Compound; Space group; System; Functional; Result
(100) Co1 Sc2 Si2 surface; #127; 9.1-Å-thick slab; MACE-MPA-0 (machine-learned potential); surface energy 1.6 J/m2
Pnma Co2Si(001) on a Pnma TiSi(110) substrate; -; -; r2SCAN+rVV10; "work of separation 4.29 J/m²; shortest distance across 2.13 Å; contact potential 0.45 eV"
La1 N2 S1 Ta1; #99; -; r2SCAN; "energy above hull 124 meV/atom; cohesive energy 6.57 eV/atom; density 7.01 g/cm³; formation energy with spin-orbit coupling -1.687 eV/atom"
C2/c LiTa3O8(010) on P-31m Li2ZrF6(10-10); -; -; r2SCAN+rVV10 with HSE06 band edges; "valence offset (film less substrate) 3.13 eV; conduction offset (film less substrate) -0.95 eV"